First-principles data

La4O3Se (Pm-3m) | hybrid DFT (HSE06) (remark: doubtful: it includes the strain energy of another functional's geometry) | formation energy per atom -2.4 eV atom⁻¹